First-principles data

r2SCAN+rVV10 run on a-Hf25.3Si6.2Mg2.7O65.8 (remark: a learned potential made the glass) finished: volumetric mass density = 7.72 g/cm3
DFT-r2SCAN run on CrVS3 (space group P21/m) finished: mean-field estimate of the ordering temperature = 648 K, θCW = 148 K, magnon energy bandwidth = 320 meV, maximum spin-wave velocity = 8.4 km/s, spin-wave velocity along the slowest direction = 3.7 km/s
revPBE run on anatase TiO2 (space group I41/amd) finished: ΔEf = -2.89 eV per atom; vs experiment: formation enthalpy -939.7 kJ/mol, or -3.246 eV/atom (anatase, 298 K)
r2SCAN+rVV10 run on Ni3P2Se8 (space group P-3m1) finished: magnetic moment = 0.00 μB/atom
DFT-r2SCAN run on HoP5 (space group P21/m), at 300 K finished: cubic force at classical thermal amplitudes (% of harmonic) = 16, percentage contribution of four-phonon processes to the scattering of heat-carrying phonons = 3, percentage contribution of tunneling to thermal conductivity = 1
DFT-r2SCAN run on Y4CTe2Se (space group P2/m) finished: single-crystal elastic constant C46 = 13.9 GPa
DFT-HSE06 run on Sr4Bi6O19 (space group I23) finished: high-frequency dielectric constant = 4.13, refractive index = 2.03, birefringence Δn = 0.000, optical reflectivity at photon energies below Eg = 0.116, clamped-ion polarisability = 55.9 Å³ per formula unit
r2SCAN + SOC run on WSiO5 (space group C2/c), hole carriers finished: max. power factor/τ (T = 300 K) = 17 ×10¹⁰ W/(m K² s), max. power factor/τ (T = 600 K) = 29 ×10¹⁰ W/(m K² s), max. power factor/τ (T = 900 K) = 35 ×10¹⁰ W/(m K² s)
DFT-r2SCAN run on a-GeO2, substitutional P impurity at the Ge site (P_Ge), mean over sites (remark: the same calculation in HSE06 failed its lab check; a learned potential made the glass) finished: trap level Et − Ev (1+/0) = 3.68 eV, trap level Et − Ev (0/1-) = 3.27 eV, trap level Et − Ev (1+/1-) = 3.47 eV
DFT-r2SCAN run on CaAgGa (space group Pnma) finished: gallium electric field gradient (Vzz) = 5.54 ×10²¹ V/m², asymmetry parameter of the electric field gradient at Ga = 0.07, size of the Ga NMR quadrupolar coupling CQ = 22.9 MHz, highest NQR transition frequency for Ga = 11.5 MHz
r2SCAN+rVV10 run on CoAl (110) bonded to corundum-type Al2O3 (01−12) finished: separation between the metal and substrate slabs = 1.96 Å
DFT-HSE06 run on VMo2 (space group I4/mmm) (remark: doubtful: it includes the strain energy of another functional's geometry) finished: ΔEf = -0.15 eV per atom
PET-OMat-S (machine-learned potential) run on ordered TiNiGe0.5Si0.5 (space group R3m) finished: softest optical mode frequency at q = 0 (negative if unstable) = 142.8 1/cm, directionally averaged lattice thermal conductivity κL at 300 K = 19.09 W/(m·K), basal-plane (⊥ c) lattice thermal conductivity at T = 300 K = 19.78 W/(m·K), κph ∥ c at 300 K = 17.70 W/(m·K), average lattice thermal conductivity of the isotopically pure crystal at 300 K = 20.62 W/(m·K)
DFT-PBEsol run on ordered Mg0.5Cd0.25Zn0.25O (space group P-4m2), +1% uniaxial strain along [001], other dimensions held finished: softest optical mode frequency at q = 0 (negative if unstable) = 76.48 1/cm
DFT-r2SCAN run on half-Heusler ScNiSb finished: CBM shift per unit temperature at 300 K excluding lattice expansion = -0.10 meV/K, fixed-lattice zero-point renormalisation of the conduction band edge = -18 meV, CBM renormalization at 300 K without thermal expansion = -37 meV
r2SCAN+rVV10 run on Im-3m Ta(110) on Fd-3m MgAl2O4(110) finished: shortest nearest-neighbor distance across the interface = 2.18 Å, interface dipole = 1.41 eV
r2SCAN+rVV10 run on C6H8AgN3O2 (space group P21) finished: ⟨V_Bader⟩(Ag) = 24.7 Å³, ⟨V_Bader⟩(C) = 7.8 Å³, ⟨V_Bader⟩(O) = 16.9 Å³, ⟨V_Bader⟩(N) = 13.1 Å³, ⟨V_Bader⟩(H) = 4.7 Å³
r2SCAN+U run on Ni0.25Mn0.75WO4 (space group P2/c), random alloy finished: mixing enthalpy ΔH_mix = 3.5 meV/atom, interaction parameter Ω = 0.111 eV per shared site, net spin moment ms = 0.00 μB/atom, crystal density = 7.40 g/cm3, excess volume relative to Vegard's law = -0.2 %
r2SCAN+rVV10 and r2SCAN run on Ba3AlS4Br (space group Pnma) finished: average LO phonon energy = 26 meV
DFT-r2SCAN run on MgBeSe2 (space group Cm) finished: single-crystal elastic constant C44 = 30.3 GPa, single-crystal elastic constant C55 = 33.4 GPa, single-crystal elastic constant C66 = 21.5 GPa, single-crystal elastic constant C15 = 2.0 GPa, single-crystal elastic constant C25 = 7.5 GPa, single-crystal elastic constant C35 = -10.3 GPa
DFT-r2SCAN run on Sr2CeZrO6 (space group P21/c) finished: E above hull = 23 meV/atom, energy of cohesion = 6.53 eV per atom, crystal density = 5.60 g/cm3
DD-RSH-CAM run on SrGa2Ge2O8 (space group P21/c), substitutional Si impurity at the Ga site (Si_Ga), site 4e at 0.07 0.69 0.05 (remark: further charges may be stable) finished: trap level Et − Ev (1+/1-) = 7.06 eV, trap depth Ec − Et (1+/1-) = 0.55 eV
DFT-PBEsol run on Li2PdGe (space group F-43m), wavelength: 633, thickness: 10 finished: absolute reflectance anisotropy between polarizations at 633 nm = 0 points, a* − b* = -52.9
r2SCAN+rVV10 run on LuNiBC (space group P4/nmm) finished: V/N = 11.2 Å3/atom
r2SCAN+rVV10 run on FeTa2Se5 (space group Cmcm) finished: bulk modulus K = 36 GPa
r2SCAN+rVV10 run on cubic TiN (100)/trigonal BaSb2O6 (11-20) interface finished: shortest nearest-neighbor distance across the interface = 1.72 Å, interface dipole = -2.10 eV
DFT-r2SCAN run on LaY2Ge4 (space group Immm) finished: imaginary part of the dielectric constant due to interband transitions at 0.5 eV = 44, imaginary part of the dielectric constant due to interband transitions at 0.75 eV = 41, imaginary part of the dielectric constant due to interband transitions at 1 eV = 34, imaginary part of the dielectric constant due to interband transitions at 1.25 eV = 30, imaginary part of the dielectric constant due to interband transitions at 1.5 eV = 21, imaginary part of the dielectric constant due to interband transitions at 2 eV = 14
MACE-MPA-0 (machine-learned potential) run on ordered Sn0.1Ge0.9 (space group I-4m2) finished: softest optical mode frequency at q = 0 (negative if unstable) = 51.60 1/cm
r2SCAN shifted to the HSE06 gap + SOC run on Na2Tl2B10O17 (space group C2/c) finished: long-wavelength index of refraction = 1.65, high-frequency dielectric constant = 2.72, refractive index at a wavelength of 589 nm = 1.67, zero-frequency electronic birefringence Δn(0) = 0.061, 589 nm birefringence = 0.062, Abbe number = 44
r2SCAN+rVV10 run on AsTeS2 (space group P1) finished: single-crystal elastic constant C11 = 13.6 GPa, single-crystal elastic constant C12 = 1.6 GPa, single-crystal elastic constant C13 = 1.2 GPa, single-crystal elastic constant C22 = 31.8 GPa, single-crystal elastic constant C23 = 2.7 GPa, single-crystal elastic constant C33 = 26.7 GPa
RPBE run on rutile-type CoF2 finished: ΔEf = -1.69 eV per atom; vs experiment: formation enthalpy -666 kJ/mol (tetragonal)
DFT-r2SCAN run on ZrTi2NiPd3As4 (space group Pm) finished: 4d orbital population per Pd atom (occupied states) = 9.2, mean energy of the filled palladium 4d states measured from the Fermi level = -3.95 eV, 4s orbital population per As atom (occupied states) = 1.6, mean energy of the filled arsenic 4s states measured from the Fermi level = -12.09 eV, 4p orbital population per As atom (occupied states) = 3.8, mean energy of the filled arsenic 4p states measured from the Fermi level = -4.19 eV